Simulation summary

When B8O (C2/m) is calculated with r2SCAN, the energy above the hull (EAH) is 23 meV per atom, the cohesive energy per atom is 6.38 eV atom⁻¹ and the density ρ is 2.56 g cm⁻³.